Y2FeC4 in Ibam, #72 by PBE -> volume of the unit cell (Z = 4) 362.9 Å³
TiO2 (titania) in P3221, #154 by AM05 -> volume of the unit cell (Z = 3) 178.0 Å³
CaZnSn in P63/mmc, #194 by SevenNet-0 (machine-learned potential) -> volume of the unit cell (6 atoms) 150.2 Å³
NaAgSb2 in Cmcm by r2SCAN+rVV10 -> volume of the unit cell 431.5 Å³, number of formula units Z 4